We ran DFT-r2SCAN on Sr2GaTaO6 (space group Fm-3m) and found that its valence-band separation E_v1 − E_v2 is 0.00 eV.
When LiN3·H2O (space group P63/mcm, No. 193) is calculated with DFT-r2SCAN, the valence-band separation E_v1 − E_v2 is 0.22 eV.
We ran DFT-r2SCAN on Ba3Y2O6 (space group I4/mmm, No. 139) and found that its valence-band separation E_v1 − E_v2 is 0.04 eV.
When apatite-type SVAP is calculated with DFT-r2SCAN, the valence-band separation E_v1 − E_v2 is 0.00 eV.
When molybdenum ditelluride (space group P-6m2, No. 187) is calculated with r2SCAN+rVV10, the valence-band separation E_v1 − E_v2 is 1.50 eV.
When K2PtU3O12 (space group R-3m, No. 166) is calculated with DFT-r2SCAN, the valence-band separation E_v1 − E_v2 is 0.26 eV.
We ran r2SCAN+rVV10 on Na3Li3HgBr8 (space group R-3m) and found that its valence-band separation E_v1 − E_v2 is 0.00 eV.
When Ca2(PO4)Br (space group Pbcm, No. 57) is calculated with DFT-r2SCAN, the valence-band separation E_v1 − E_v2 is 0.00 eV.
We ran r2SCAN+rVV10 on CsK3Ag2Sb2 (space group Pm, No. 6) and found that its valence-band separation E_v1 − E_v2 is 0.08 eV.
When K3PdH5 (space group P4/mbm) is calculated with DFT-r2SCAN, the valence-band separation E_v1 − E_v2 is 0.13 eV.
When lutetium tantalate (space group I41/a, No. 88) is calculated with DFT-r2SCAN, the valence-band separation E_v1 − E_v2 is 0.00 eV.
When Sc2Pt2SbAs (space group Pm, No. 6) is calculated with DFT-r2SCAN, the valence-band separation E_v1 − E_v2 is 0.00 eV.
When FrNaPbF6 (space group P312) is calculated with DFT-r2SCAN, the valence-band separation E_v1 − E_v2 is 0.01 eV.
We ran r2SCAN+rVV10 on C16H13BrN2O3 (space group Cc, No. 9) and found that its valence-band separation E_v1 − E_v2 is 0.00 eV.
When Rb6CaBr8 (space group R-3) is calculated with r2SCAN+rVV10, the valence-band separation E_v1 − E_v2 is 0.00 eV.
We ran r2SCAN+rVV10 on TlPbInCl6 (space group P312, No. 149) and found that its valence-band separation E_v1 − E_v2 is 0.64 eV.
When Ca2MgAl2Si3O12 (space group P-1, No. 2) is calculated with DFT-r2SCAN, the valence-band separation E_v1 − E_v2 is 0.01 eV.
When Ac(SO4)F (space group C2/m, No. 12) is calculated with DFT-r2SCAN, the valence-band separation E_v1 − E_v2 is 0.14 eV.
We ran DFT-r2SCAN on KAg5F6 (space group C2/m, No. 12) and found that its valence-band separation E_v1 − E_v2 is 0.01 eV.
We ran DFT-r2SCAN on PaCu5 (space group F-43m, No. 216) and found that its valence-band separation E_v1 − E_v2 is 0.59 eV.
When Y(CH3ON)2(HCO2)3 (space group C2, No. 5) is calculated with DFT-r2SCAN, the valence-band separation E_v1 − E_v2 is 0.06 eV.
When ZnInAlF6 (space group Imma) is calculated with DFT-r2SCAN, the valence-band separation E_v1 − E_v2 is 0.15 eV.
When Ge2TeSe (space group R-3m, No. 166) is calculated with DFT-r2SCAN, the valence-band separation E_v1 − E_v2 is 1.53 eV.
We ran DFT-r2SCAN on brannerite-type cadmium metavanadate (space group C2/m, No. 12) and found that its valence-band separation E_v1 − E_v2 is 0.47 eV.
When CsIn2Sn2Br7 (space group Imm2, No. 44) is calculated with r2SCAN+rVV10, the valence-band separation E_v1 − E_v2 is 0.21 eV.
We ran r2SCAN+rVV10 on Na3DyTm2Te6 (space group C2/m) and found that its valence-band separation E_v1 − E_v2 is 0.00 eV.
We ran DFT-r2SCAN on CsC4O2N2H3S (space group C2/m) and found that its valence-band separation E_v1 − E_v2 is 0.33 eV.
When Na4HgSb2 (space group R-3m, No. 166) is calculated with r2SCAN+rVV10, the valence-band separation E_v1 − E_v2 is 0.00 eV.
When chantalite (CaAl2SiO4(OH)4) is calculated with DFT-r2SCAN, the valence-band separation E_v1 − E_v2 is 0.00 eV.
When Rb3NaAg2Sb2 (space group Pm) is calculated with r2SCAN+rVV10, the valence-band separation E_v1 − E_v2 is 0.21 eV.
When Pb3O2(CO3) (space group Pnma) is calculated with r2SCAN+rVV10, the valence-band separation E_v1 − E_v2 is 0.00 eV.
When C8H12ClN3O3S (space group P21, No. 4) is calculated with r2SCAN+rVV10, the valence-band separation E_v1 − E_v2 is 0.00 eV.